Computed values

crystal, symmetry, system, functional, remark, result
tetragonal NbTa₇, I4/mmm, -, r²SCAN, -, compression modulus 200 GPa
triclinic Au₂CuGeP₂, P1̄, -, r²SCAN+rVV10, -, volumetric mass density 9.29 g/cm3; energy above the convex hull of competing phases 65 meV per atom; cohesive energy per atom 3.89 eV per atom; Fermi-level density of states 0.22 per eV per atom
Ca2Ni3O8, C2/m, -, r²SCAN+U, -, 11 component of the elastic stiffness tensor in Voigt notation 221 GPa; 12 component of the elastic stiffness tensor in Voigt notation 84.7 GPa; 13 component of the elastic stiffness tensor in Voigt notation 108 GPa; 22 component of the elastic stiffness tensor in Voigt notation 245 GPa; 23 component of the elastic stiffness tensor in Voigt notation 113 GPa; 33 component of the elastic stiffness tensor in Voigt notation 254 GPa
tetragonal SnHgCuNaSe₄, I4̄, +2.4% isotropic strain within the (110) plane, optPBE-vdW, -, strain energy per atom 6.440 meV per atom; half-trace of the in-plane stress tensor (compression negative) 1.528 GPa
orthorhombic Pt₂Ta, Cmcm, -, r²SCAN, without LO-TO splitting, highest phonon wavenumber at q = 0 (without LO–TO splitting) 181 cm⁻¹
monoclinic CrNdOS₂, C2/m, -, r²SCAN, -, electron band mass 1.60 mₑ
hexagonal molybdenum mononitride (MoN), P6₃/mmc, -, r²SCAN, -, ε2 at 0.5 eV excluding the intraband (Drude) term 69; ε2 at 0.75 eV excluding the intraband (Drude) term 61; ε2 at 1 eV excluding the intraband (Drude) term 43; ε2 at 1.25 eV excluding the intraband (Drude) term 29; ε2 at 1.5 eV excluding the intraband (Drude) term 21; ε2 at 2 eV excluding the intraband (Drude) term 14
Hf2Ti2N, Cmmm, -, r²SCAN, -, compression modulus 152 GPa
tetragonal AlGaP₂, P4̄m2, -, r²SCAN, -, shear modulus 54 GPa; elastic modulus (E) 136 GPa
monoclinic W₄Zn₃CuO₁₆, P2, -, r²SCAN, -, volume per atom 10.9 A^3/atom
monoclinic V₅Se₄S₄, C2/m, -, r²SCAN, -, minimum V–S interatomic distance 2.39 Å; minimum V–Se interatomic distance 2.41 Å
monoclinic dipotassium hexafluorozirconate (K₂ZrF₆), C2/c, -, revM06, -, computed widest DOS gap near the Fermi level EF 10.43 eV; computed energy gap between occupied and unoccupied states 10.43 eV